Calculated properties

With PET-MAD-S 1.6 (machine-learned potential), we obtain for chalcostibite copper antimony disulfide a unit cell volume (16 atoms) of 335.0 Å³.
With DFT-PBEsol, we obtain for Al2AuNaSe4 (I-4) a unit cell volume of 399.2 Å³ and a number of atoms in the cell of 16.
With SevenNet-0 (machine-learned potential), we obtain for BaO6SnZr2 (P4/mmm) a unit cell volume of 150.8 Å³, a number of atoms in the cell of 10 and a volume per atom of 15.08 Å³.
Calculations on LaPb3Te4 (Pm-3m) with DFT-PBEsol yield a unit cell volume (8 atoms) of 270.3 Å³.